Simulation summary

Calculations on the Ta/BAs(110) metal-semiconductor junction with r2SCAN with HSE06 band edges (remark: this method failed a lab check: a barrier's change between two contacts on one III–V crystal; this method failed a lab check: a barrier's change between two nitrides or other such compounds on Si or Ge) yield a Schottky barrier to the conduction band of 1.02 eV and a Schottky barrier to the valence band of 0.74 eV. With r2SCAN with HSE06 band edges, we obtain for TiSb2 on GaN(000-1) (remark: this method failed its lab check) a Schottky barrier to the conduction band of 0.49 eV and a Schottky barrier to the valence band of 2.66 eV.